First-principles data

- ZrZnBi2O6 [R3, #146], p-type conduction: HSE06 + spin-orbit coupling Seebeck coefficient at 300 K (doping 1e+18 per cm³) 775 μV/K, Seebeck coefficient at 300 K (doping 1e+19 per cm³) 577 μV/K, Seebeck coefficient at 300 K (doping 1e+20 per cm³) 379 μV/K, Seebeck coefficient at 300 K (doping 1e+21 per cm³) 186 μV/K
- SnZnLi2Se4 [Pc, #7], conduction-band electrons: HSE06 + spin-orbit coupling Seebeck coefficient at 300 K (doping 1e+18 per cm³) -345 μV/K, Seebeck coefficient at 300 K (doping 1e+19 per cm³) -165 μV/K, Seebeck coefficient at 300 K (doping 1e+20 per cm³) -87 μV/K, Seebeck coefficient at 300 K (doping 1e+21 per cm³) -49 μV/K